DFT results

CrVO4-type indium phosphate (InPO4) in Cmcm, no. 63 | PET-OMAD-S (machine-learned potential) | minimum optical phonon frequency ω_min at the Γ point (imaginary modes negative): 84.85 cm-1 | average linear thermal expansion coefficient at room temperature: 7.311 ppm/K | macroscopic Grüneisen parameter at room temperature: 0.816 | heat capacity at room temperature under constant pressure: 101.94 J/(mol K) | entropy at 298.15 K: 103.62 J/(mol K)
SrSbF5 in P2_1/c, no. 14 | r²SCAN | phonon entropy Sph(50 K): 30.1 J/(mol K) | phonon entropy Sph(100 K): 77.0 J/(mol K) | phonon entropy Sph(200 K): 156.1 J/(mol K) | phonon entropy Sph(298 K): 214.2 J/(mol K) | phonon entropy Sph(600 K): 327.6 J/(mol K) | phonon entropy Sph(1000 K): 415.1 J/(mol K)